Computed values

| Compound | Space group | System | Method | Remark | Result | experiment |
|---|---|---|---|---|---|---|
| tetragonal Pd6AgSn | P4/mmm, no. 123 | - | r2SCAN | - | shortest Pd–Pd distance 2.77 Å; NN Pd–Sn separation 2.77 Å; NN Pd–Ag separation 2.80 Å | - |
| cubic ZrRhAgSn | F-43m, no. 216 | - | BLYP | - | formation energy per atom -0.32 eV atom⁻¹ | - |
| triclinic C5H4BaN2O5 | P-1, no. 2 | - | r2SCAN+rVV10 | - | mean Bader atomic volume of barium 24.1 Å^3; mean Bader atomic volume of carbon 7.4 Å^3; mean Bader atomic volume of oxygen 15.9 Å^3; mean Bader atomic volume of nitrogen 13.3 Å^3; mean Bader atomic volume of hydrogen 3.2 Å^3 | - |
| hexagonal titanium monosulphide | P-6m2, no. 187 | Cl substitutional on S (Cl_S), 1 in every 27 substituted | WC | doubtful: it includes the strain energy of another functional's geometry | substitution energy E_sub 1.40 eV | - |
| Nb3C2P | P63/mmc | - | HSE12s | - | atomic volume 12.4 A^3/atom | - |
| P-4m2 AlGaAs2(100) [zincblende (110)] on I-42d CdSnP2(110) | - | - | r2SCAN+rVV10 | not checked against measurements | valence-band edge of the film above that of the substrate 0.03 eV; conduction-band edge of the film above that of the substrate 0.57 eV | - |
| SiF4 | I-43m | - | r2SCAN+rVV10 | - | rigidity modulus 5.6 GPa; Young's modulus 14.5 GPa; Poisson's ratio 0.30; ρ 2.40 g/cm3; hydrostatic bulk modulus 12.1 GPa; universal anisotropy index A^U 6.2 | density 2.12 g/cm³ (cubic) |
| tetragonal Mg2Co2Ga | P4/mbm, no. 127 | - | r2SCAN + SOC | - | MAE/V 0.15 MJ/m³; magnetic anisotropy energy (MAE) 0.035 meV per magnetic atom | - |
| orthorhombic dicesium trisulfide | Cmc2_1, no. 36 | - | r2SCAN+rVV10 | - | elastic constant C11 23.6 GPa; elastic constant C12 15.2 GPa; elastic constant C13 10.3 GPa; elastic constant C22 24.0 GPa; elastic constant C23 11.1 GPa; elastic constant C33 20.1 GPa | - |
| RbCoGaF6 | P312 | - | r2SCAN | - | maximum atom-resolved spin moment 2.692 Bohr magnetons | - |
| trigonal TlYSnBr6 | P-31c, no. 163 | - | r2SCAN+rVV10 | - | electron band mass 1.70 m_e | - |
| ThRu | Cmcm | - | r2SCAN | - | ε_2 at 3 eV excluding the intraband (Drude) term 23; ε_2 at 5 eV excluding the intraband (Drude) term 13 | - |
| cubic Cu6SnWSe8 | F-43m, no. 216 | Sn-site vacancy (V_Sn) | HSE06 | - | E(2+/+) - E_VBM 0.46 eV; E_CBM - E(2+/+) 0.59 eV | - |
| rhombohedral CsTbS2 | R-3m, no. 166 | - | r2SCAN+rVV10 | - | ⟨q_Bader⟩(Cs) 0.79 e; ⟨q_Bader⟩(Tb) 1.97 e; ⟨q_Bader⟩(S) -1.38 e | - |
| orthorhombic SrCu2O2 | Immm, no. 71 | - | r2SCAN | - | formation energy per atom -1.41 eV atom⁻¹ | - |
| triclinic Ga9As8N | P1, no. 1 | - | HSE06, with r2SCAN's spin-orbit correction | - | calculated absorber band gap in the cell 0.68 eV | - |